Calculated properties

DFT (r2SCAN) gives CaYPdAu [Amm2, No. 38] a conventional cell volume (Z = 2) of 188.1 Å³ and a volume per atom of 23.51 Å³.
r2SCAN+rVV10 predicts that CsSb4O6I [P6/mmm, No. 191] has a volume of the unit cell of 278.5 Å³ and a number of atoms in the cell of 12.
DFT (PBEsol) predicts that CrS2 (chromium disulfide) [Fd-3m, No. 227] has a cell volume of 805.8 Å³ and a number of formula units Z of 16.
DFT (PBE) gives KCaSb [Pnma, No. 62] a cell volume (12 atoms) of 440.3 Å³.
DFT (r2SCAN) gives In2Al2N3Sb [C2, No. 5] a unit cell volume of 260.0 Å³ and a number of formula units Z of 2.
vdW-DF2 gives TiAlNb2O8 [C222, No. 21] a volume of the unit cell of 306.1 Å³ and a number of atoms in the cell of 24.
DFT (PBEsol) gives Ag2TlPO4 [I-42m, No. 121] a unit-cell volume of 232.6 Å³ and a number of formula units Z of 2.
LAK gives TmNi2B2C [I4/mmm] a volume of the conventional unit cell of 129.7 Å³, a number of atoms in the cell of 12 and a volume per atom of 10.81 Å³.
DFT (r2SCAN) predicts that Ca5Ga [P4/mmm, No. 123] has a cell volume V (6 atoms) of 218.3 Å³ and a volume per atom of 36.38 Å³.
MACE-MPA-0 (machine-learned potential) gives Sr8SbAs3 [Amm2, No. 38] a unit cell volume of 829.0 Å³ and a number of formula units Z of 2.
DFT (PBEsol) gives NiCdAl4 [C2/m] a volume of the conventional unit cell of 209.5 Å³ and a number of formula units Z of 2.
DFT (LDA) gives TiVN [P4/nmm, No. 129] a unit cell volume of 63.21 Å³ and a number of atoms in the cell of 6.
DFT (r2SCAN) predicts that TiAlCo4 [F-43m, No. 216] (remark: doubtful) has a volume of the conventional unit cell of 293.3 Å³, a number of atoms in the cell of 24 and a volume per atom of 12.22 Å³.
SOGGA predicts that In2BP3 [I-4m2, No. 119] has a volume of the unit cell of 237.9 Å³, a number of atoms in the cell of 12 and a volume per atom of 19.83 Å³.
PET-OMat-S (machine-learned potential) gives InSbTe3 [Cc] a unit-cell volume of 770.1 Å³ and a number of atoms in the cell of 20.
DFT (LDA) gives brookite TiO2 [Pbca] a cell volume V of 248.8 Å³ and a number of formula units Z of 8.